Simulation summary

| Crystal | Space group | Functional | Electronic heat capacity coefficient γ [mJ/(mol K²)] |
|---|---|---|---|
| ordered Hf₅.₅Zr₀.₅FeNi | Amm2 | PBEsol+DMFT | 23.184 |
| MgCoAs | Pnma | PBEsol+DMFT | 7.698 |
| TaVIr₆Al₄ | I4/mmm | PBEsol+DMFT | 14.14 |
| Hf₆MnAs₂ | P6̄2m | PBEsol+DMFT | 35.280 |